DFT results

crystal  symmetry  functional  result
Rb2Cu2TiS4  P4_2/mcm  BEEF-vdW  volume of the unit cell (Z = 2) 437.8 Å³; volume per atom 24.32 Å³
InVC2  P3m1  PET-MAD-S 1.6 (machine-learned potential)  cell volume (Z = 2) 110.3 Å³
CsAuSn2  Fd-3m  r2SCAN  cell volume V 2213 Å³; number of formula units Z 16
CeAgCd2  Fm-3m  r2SCAN  unit cell volume (Z = 4) 374.1 Å³
Si3Ge  C2/m  GFN1-xTB (tight binding)  volume of the conventional unit cell 360.8 Å³; number of atoms in the cell 16
NiZrO3  R-3  r2SCAN  unit-cell volume (hexagonal axes, Z = 6) 340.5 Å³
Sc6RuIr5  Cmmm  r2SCAN  unit cell volume 395.5 Å³; number of atoms in the cell 24; volume per atom 16.48 Å³
Ca2InGaF8  P2/m  r2SCAN  unit cell volume (12 atoms) 184.8 Å³
MgIr2O4  Fd-3m  PBEsol  unit cell volume 649.2 Å³; number of formula units Z 8
AsTeS3  P21/m  r2SCAN+rVV10  conventional cell volume (Z = 2) 241.3 Å³
Y3Sc4  C2/m  r2SCAN  cell volume V (Z = 2) 402.4 Å³
KCdBiBr6  P312  PET-OMAD-S (machine-learned potential)  conventional cell volume (9 atoms) 320.8 Å³
LiNiN  P-6m2  r2SCAN+rVV10  cell volume (Z = 1) 37.20 Å³
Mg4Cu5Zn  P4/mmm  SevenNet-0 (machine-learned potential)  volume of the conventional unit cell 150.2 Å³; number of formula units Z 1
Ti5Ga3  Cmmm  r2SCAN+SOC  unit cell volume (16 atoms) 253.7 Å³; volume per atom 15.86 Å³
Ti5Mn3N  P4/mmm  r2SCAN  conventional cell volume (Z = 1) 118.6 Å³; volume per atom 13.18 Å³
Sr3GeO  Pnma  CHGNet 0.3.0+D3(BJ) (machine-learned potential)  unit cell volume 510.6 Å³; number of atoms in the cell 20; volume per atom 25.53 Å³
Hf2ZrS6  C2/m  r2SCAN+D3(BJ)-ATM  unit cell volume (Z = 2) 408.4 Å³
Mg2Hg4Se5S  P1  HSE06  cell volume V (12 atoms) 333.5 Å³
zinc-blende cadmium selenide  F-43m  PBEsol  unit cell volume 225.4 Å³; number of formula units Z 4
CaAg2Ga3  P6/mmm  r2SCAN  cell volume V 115.1 Å³; number of formula units Z 1; volume per atom 19.18 Å³
Pd6Sn2Sb  P-62m  r2SCAN  unit cell volume (9 atoms) 154.4 Å³
SnS2O6  P-3m1  LDA  volume of the conventional unit cell 127.6 Å³; number of atoms in the cell 9
Co8Zn5B4  Cmmm  PBE  cell volume 344.8 Å³; number of atoms in the cell 34; volume per atom 10.14 Å³